First-principles data

cubic perovskite calcium titanium trioxide | AFQMC on cohesion (with the RPA's size correction) | atomisation energy per atom calculated with AFQMC 6.30 eV atom⁻¹ | relative correlation contribution to the cohesive energy 38 %
AlGaAsP [Cc] | AFQMC on cohesion (with the RPA's size correction) | atomisation energy per atom calculated with AFQMC 3.82 eV atom⁻¹ | relative correlation contribution to the cohesive energy 43 %